Crystal  Space group  Theory  Result
Cs2K2Ni3F10  I4/mmm  r2SCAN+rVV10  shear modulus G 30 GPa; modulus of elasticity 78 GPa
Ti2Ta3Nb2  C2/m  DFT-r2SCAN  shear modulus G 45.8 GPa; modulus of elasticity 126 GPa; lateral contraction ratio ν 0.37; calculated density 11 g/cm^3; bulk modulus −V(∂P/∂V) 166 GPa; universal elastic anisotropy (AU) 0.18
Sr4AgGa3  Pmm2  DFT-r2SCAN  shear modulus G 13.6 GPa; modulus of elasticity 35.7 GPa; lateral contraction ratio ν 0.31; calculated density 4.42 g/cm^3; bulk modulus −V(∂P/∂V) 30.9 GPa; universal elastic anisotropy (AU) 1.1
Mg6VO8  Fm-3m  DFT-r2SCAN  shear modulus G 107 GPa; modulus of elasticity 260 GPa
Hf2SiAs3  P-4m2  r2SCAN+rVV10  shear modulus G 64 GPa; modulus of elasticity 165 GPa
Nd3Cu4Sn4  Immm  DFT-r2SCAN  shear modulus G 53.7 GPa; modulus of elasticity 133 GPa; lateral contraction ratio ν 0.24; calculated density 8.05 g/cm^3; bulk modulus −V(∂P/∂V) 83.4 GPa; universal elastic anisotropy (AU) 0.13
Na2S  P63/mmc  DFT-r2SCAN  shear modulus G 11 GPa; modulus of elasticity 30 GPa
Li3Mn2Cl8  C2/m  r2SCAN+U+rVV10  shear modulus G 13 GPa; modulus of elasticity 33 GPa
NaReH2Cl8  P-1  r2SCAN+rVV10  shear modulus G 5.6 GPa; modulus of elasticity 14.7 GPa; lateral contraction ratio ν 0.30; calculated density 3.04 g/cm^3; bulk modulus −V(∂P/∂V) 12.1 GPa; universal elastic anisotropy (AU) 2.8
SrMgO2  Pnma  DFT-r2SCAN  shear modulus G 68 GPa; modulus of elasticity 169 GPa
YMgSn2  I-42m  DFT-r2SCAN  shear modulus G 41.9 GPa; modulus of elasticity 103 GPa; lateral contraction ratio ν 0.23; calculated density 5.82 g/cm^3; bulk modulus −V(∂P/∂V) 63.0 GPa; universal elastic anisotropy (AU) 0.16
CaTaF7  P21/m  DFT-r2SCAN  shear modulus G 26.9 GPa; modulus of elasticity 70.8 GPa; lateral contraction ratio ν 0.32; calculated density 5.41 g/cm^3; bulk modulus −V(∂P/∂V) 64.7 GPa; universal elastic anisotropy (AU) 1.7
β-BaZn2As2  I4/mmm  DFT-r2SCAN  shear modulus G 27.6 GPa; modulus of elasticity 71.0 GPa; lateral contraction ratio ν 0.28; calculated density 6.02 g/cm^3; bulk modulus −V(∂P/∂V) 54.4 GPa; universal elastic anisotropy (AU) 1.0
Ag2OF3  P-1  r2SCAN+rVV10  shear modulus G 17.2 GPa; modulus of elasticity 46.6 GPa; lateral contraction ratio ν 0.35; calculated density 5.82 g/cm^3; bulk modulus −V(∂P/∂V) 43.1 GPa; universal elastic anisotropy (AU) 3.2
Y3ScSb4  Cmmm  r2SCAN+rVV10  shear modulus G 41.0 GPa; modulus of elasticity 102 GPa; lateral contraction ratio ν 0.25; calculated density 5.82 g/cm^3; bulk modulus −V(∂P/∂V) 67.0 GPa; universal elastic anisotropy (AU) 1.1
Sc4Rh3Pd  R-3m  DFT-r2SCAN  shear modulus G 28.3 GPa; modulus of elasticity 79.7 GPa; lateral contraction ratio ν 0.41; calculated density 7.32 g/cm^3; bulk modulus −V(∂P/∂V) 142 GPa; universal elastic anisotropy (AU) 3.7